Computed values

La4YTe7 (space group C2/m) / r²SCAN+rVV10 / volume of the conventional unit cell (Z = 2): 851.0 Å³ / volume per atom: 35.46 Å³